Computed values

Formula  Space group  Case  Theory  Remark  ΔEf [eV]
tetragonal MgLa2Cu3Zn4  P-4m2  neutral Cu-on-Zn antisite defect (Cu_Zn) (site 1 of 3), relative to the pure elements, supercell of 40 atoms  r²SCAN+SOC  doubtful: it includes the strain energy of another functional's geometry  0.4
monoclinic K2WO3S  C2/m  neutral W vacancy defect (Vac_W), relative to the pure elements, supercell of 28 atoms  DFT (LDA)  doubtful: it includes the strain energy of another functional's geometry  4.0
La2Pt4GeSi3  P-4m2  neutral N interstitial, 30-atom cell, from the pure elements  PET-OMAD-S (machine-learned potential)  -  0.1
trigonal In6N5As  P31m  neutral interstitial As (As_i), relative to the pure elements, supercell of 36 atoms  DFT (LDA)  doubtful: it includes the strain energy of another functional's geometry  2.9